DFT results

According to PBE+D3(BJ), BiSbTe3 [#160] has a cell volume per atom of 32.3 A^3/atom.